TlAl3P4 [P3m1]
functional: GFN1-xTB (tight binding)
V/N: 23.6 A^3/atom

SrCaSi2P4 [I-4]
functional: HSE06
ion-clamped dielectric constant: 8.24
RI: 2.87
double refraction: 0.166
below-bandgap Fresnel reflectance: 0.234
electronic part of the polarisability (α$_{el}$): 30.2 Å³ per formula unit

B8 MgTe, antimony atom occupying a tellurium lattice site, in the growth regime where the defect forms most readily
functional: r2SCAN+rVV10 with HSE06 band edges
E$_{form}$ (E$_{F}$ at midgap): 0.74 eV

BaCaMgSbAs [Cmc21]
functional: r2SCAN+rVV10 and r2SCAN
elastic tensor component C$_{11}$: 87.2 GPa
elastic tensor component C$_{12}$: 35.3 GPa
elastic tensor component C$_{13}$: 16.4 GPa
elastic tensor component C$_{22}$: 78.6 GPa
elastic tensor component C$_{23}$: 16.5 GPa
elastic tensor component C$_{33}$: 79.5 GPa

K2PtH4 [P4/mmm]
functional: r2SCAN
mass density: 3.69 g/cm³
energy above the convex hull of competing phases: 16 meV/atom
E$_{coh}$: 2.86 eV atom⁻¹

gamma-MgH$_{2}$ [Pbcn]
functional: r2SCAN
spontaneous polarization: 0.0 μC/cm²

MoNiSi2 [P4/nmm]
functional: PBEsol
formation energy: -0.56 eV atom⁻¹

monoclinic Sc$_{6}$InS$_{3}$ [P2$_{1}$/m]
functional: r2SCAN
V/N: 20.7 A^3/atom